First-principles data

Zn2AuCu6 (C2/m, No. 12) | DFT-r2SCAN | Vzz at the Zn nucleus 0.52 ×10²¹ V/m² | absolute value of the nuclear quadrupole coupling constant of zinc 1.53 MHz | highest NQR transition frequency for Zn 0.458 MHz
IrRuBiBa3O9 (Cc, No. 9) | DFT-r2SCAN | Vzz at the Bi nucleus 3.02 ×10²¹ V/m² | absolute value of the nuclear quadrupole coupling constant of bismuth 30.8 MHz | highest NQR transition frequency for Bi 5.13 MHz | Vzz at the Ru nucleus 1.77 ×10²¹ V/m²